Computed values

r²SCAN run on manganese tungsten oxide (MnWO₄) (space group P1̄) (remark: not the ground state; doubtful: two programs disagree under PBEsol) finished: magnetic moment = 5.00 μB per formula unit
r²SCAN run on AgScTe2 (space group P-421m) finished: magnetic moment = 0.00 μB per formula unit
GGA-PBEsol run on IrNi3Cu4 (space group Cmm2) (remark: another spin order may be lower) finished: net moment per formula unit = 0.94 μB
r²SCAN run on SrCaYRuO6 (space group P21) finished: magnetic moment = 0.00 μB/formula unit
r²SCAN run on PdCu2Cd (space group P4/mmm) finished: total magnetic moment = 0.00 μB/formula unit
HSEsol run on MgSnAsP (space group I2₁2₁2₁) finished: magnetic moment = 0.00 μB per formula unit
GGA-PBE run on TiVRhAl (space group F4̄3m) finished: magnetic moment = 2.99 μB/formula unit
r²SCAN run on MgTeO₄ (space group P2/c) finished: magnetic moment = 0.00 μB/formula unit
r²SCAN run on Rb₂CrH₅ (space group P4/mmm) finished: total magnetic moment = 0.00 μB/formula unit
HSE12 run on Co₂Pt₄AuNi (space group P4mm) (remark: another spin order may be lower) finished: total magnetic moment per formula unit = 6.91 μB
r²SCAN run on Sc₂Ru₅GeSi₂ (space group P4/mbm) finished: magnetic moment = 0.00 μB per formula unit
r²SCAN+U+rVV10 run on C₆H₁₀CoO₆ (space group C2/c) finished: magnetic moment = 0.00 μB/formula unit
GGA-PBEsol run on Hf2Ir2Co2SnAl (space group P-4m2) (remark: another spin order may be lower) finished: magnetic moment = 2.95 μB/formula unit
HSEsol run on Tl₆MgCl₈ (space group Fm3̄m) finished: net moment per formula unit = 0.00 μB
HSE run on CaC2-type gadolinium dicarbide (remark: in its own antiferromagnetic order) finished: magnetic moment = 0.00 μB per formula unit
r²SCAN run on BaZnSi (space group P63/mmc) finished: magnetic moment per formula unit = 0.00 μB